YMg₂Ag₄Zn in R3̄m, rhombohedral; r2SCAN; Y 4d partial density of states at the Fermi level per eV per Y atom 1.33; Ag 4d partial density of states at the Fermi level per eV per Ag atom 0.043; Zn 3d partial density of states at the Fermi level per eV per Zn atom 0.005
FeIn₃(101) surface in P4₂/mnm, tetragonal; r2SCAN; E_surf 0.7 J m-2
Li₄Mn₉O₂₀ in P1̄, triclinic; r2SCAN+U; atomic volume 10 Å^3/atom
MnFe₇ in Im3̄m, cubic; r2SCAN; lightness (L*) 75; colour parameter a* 1; CIE 1976 b* coordinate 1; C* value in CIELAB color space 1